Computed values

cubic La4ZnTe3 [Pm-3m, No. 221], (1 0 0)-oriented surface
functional: RPBE
adsorption energy of N by RPBE: -1.01 eV